Q: What does DFT (r2SCAN) give for cubic NaO2Sc [No. 227]?
A: The total magnetic moment per formula unit is 0.00 μB.